DFT results

[GAM] orthorhombic CaLaLiSSe2 (Cmcm): unit cell volume = 624.1 Å³, number of atoms in the cell = 24
[r²SCAN] monoclinic CuFeSe4 (P2/m): unit cell volume (6 atoms) = 117.2 Å³
[r²SCAN] monoclinic Cd5ZnSe3STe2 (Cm): unit cell volume (Z = 2) = 701.0 Å³
[GGA-PBEsol] orthorhombic Mg3As2O8 (Cmce): unit cell volume (Z = 4) = 562.8 Å³, volume per atom = 10.82 Å³
[EAM (force field)] tetragonal Fe2Pt3Ni3 (P4mm): unit cell volume (8 atoms) = 97.66 Å³
[r²SCAN] Pb2W5O15 (P4/mbm): unit cell volume = 583.0 Å³, number of atoms in the cell = 44
[r²SCAN+D3(BJ)] orthorhombic thiophosphoryl fluoride (Pmn2_1) (remark: doubtful: two programs disagree under rVV10): unit cell volume (10 atoms) = 183.2 Å³
[GGA-PBEsol] monoclinic V2SnO6 (Cm): unit cell volume = 200.4 Å³, number of formula units Z = 2
[PET-OMat-S (machine-learned potential)] tetragonal Sc3AlN4 (P4/mmm): unit cell volume (8 atoms) = 87.21 Å³, volume per atom = 10.90 Å³
[r²SCAN+rVV10] Hf2PNS (R-3m): unit cell volume (hexagonal axes, 60 atoms) = 1050 Å³
[GGA-PBEsol] In2PSb (P3m1): unit cell volume = 119.3 Å³, number of formula units Z = 1, volume per atom = 29.83 Å³
[GGA-PBEsol] hexagonal Mo2W3N5 (P-6m2): unit cell volume = 100.2 Å³, number of formula units Z = 1, volume per atom = 10.02 Å³
[GGA-PBE] Sn2PbSi (Pmm2): unit cell volume (4 atoms) = 135.5 Å³, volume per atom = 33.88 Å³
[r²SCAN] trigonal MgCd2SSe2 (P3m1): unit cell volume = 127.5 Å³, number of formula units Z = 1
[SevenNet-l3i5 (machine-learned potential)] orthorhombic barium orthogermanate (Fddd): unit cell volume (Z = 8) = 1078 Å³
[PBE+D3(BJ)] Janus PtSSe (P3m1): unit cell volume (Z = 1) = 55.13 Å³
[r²SCAN] ZrCo3B2 (P6/mmm): unit cell volume (6 atoms) = 60.84 Å³
[r²SCAN] Mg3NbPd12 (P4/mmm): unit cell volume = 243.5 Å³, number of atoms in the cell = 16
[r²SCAN] tetragonal HfTiSi (I4/mmm): unit cell volume (12 atoms) = 206.3 Å³
[GGA-PBE] SrHfSb2Te2 (P4mm): unit cell volume (6 atoms) = 174.9 Å³, volume per atom = 29.14 Å³
[MACE-MPA-0+D3(BJ) (machine-learned potential)] spinel cadmium aluminate (Fd-3m): unit cell volume = 592.1 Å³, number of atoms in the cell = 56
[PET-MAD-S 1.6 (machine-learned potential)] hexagonal RhSn (P6_3/mmc): unit cell volume = 76.03 Å³, number of formula units Z = 2
[GGA-PBE] rhombohedral Ga5NP4 (R3m): unit cell volume (hexagonal axes, Z = 3) = 570.9 Å³, volume per atom = 19.03 Å³
[vdW-DF-cx] orthorhombic Si2Te (Cmcm): unit cell volume = 303.7 Å³, number of formula units Z = 4, volume per atom = 25.31 Å³